{"formula": "Na6CdI8", "sg": "Fm-3m, cubic", "xc": "PBE+D3", "volume of the unit cell (Z = 4) [Å³]": 2054}
{"formula": "Tl3AsS3", "sg": "R3m, rhombohedral", "xc": "LDA", "volume of the unit cell (hexagonal axes) [Å³]": 508.4, "number of formula units Z": 3}
{"formula": "HfTiSi4", "sg": "P2/c", "xc": "PET-OMAD-S (machine-learned potential)", "volume of the unit cell [Å³]": 178.2, "number of formula units Z": 2}
{"formula": "CuPt-ordered Ga2AsP", "xc": "PBEsol", "volume of the unit cell (hexagonal axes) [Å³]": 256.2, "number of formula units Z": 3, "volume per atom [Å³]": 21.35}
{"formula": "CrFeSe2", "sg": "P-4m2", "xc": "rVV10", "remark": "not the ground state", "volume of the unit cell (4 atoms) [Å³]": 77.60}
{"formula": "cubic perovskite cesium tin fluoride", "xc": "PBEsol", "volume of the unit cell [Å³]": 104.6, "number of formula units Z": 1}
{"formula": "CsSbO(OH)4", "sg": "P-1, triclinic", "xc": "HSE06", "volume of the unit cell (22 atoms) [Å³]": 284.9}
{"formula": "Cd4As2Br3", "sg": "Pa-3, cubic", "xc": "BEEF-vdW", "volume of the unit cell [Å³]": 2229, "number of formula units Z": 8, "volume per atom [Å³]": 30.96}
{"formula": "Sc2Tl2SSe3", "sg": "P3m1, trigonal", "xc": "PBEsol", "volume of the unit cell [Å³]": 193.5, "number of atoms in the cell": 8}
{"formula": "Mg3ZnO4", "sg": "Pm-3m, cubic", "xc": "r2SCAN", "volume of the unit cell (8 atoms) [Å³]": 75.28}
{"formula": "Cs2PdC2", "sg": "P-3m1, trigonal", "xc": "PET-OMat-S (machine-learned potential)", "volume of the unit cell [Å³]": 151.9, "number of atoms in the cell": 5}
{"formula": "FeCu2Al4", "sg": "I4/mmm", "xc": "r2SCAN", "volume of the unit cell (Z = 2) [Å³]": 192.0}
{"formula": "HfZrS4", "sg": "C2/m", "xc": "rev-vdW-DF2", "volume of the unit cell [Å³]": 265.9, "number of formula units Z": 2}
{"formula": "B1 lanthanum monotelluride", "xc": "PBE", "volume of the unit cell (Z = 4) [Å³]": 272.6}
{"formula": "beta-copper aluminum oxide", "xc": "PBEsol", "volume of the unit cell (16 atoms) [Å³]": 174.4, "volume per atom [Å³]": 10.90}
{"formula": "Sr2GaNbO6", "sg": "I4/m, tetragonal", "xc": "PBEsol", "volume of the unit cell [Å³]": 243.6, "number of formula units Z": 2}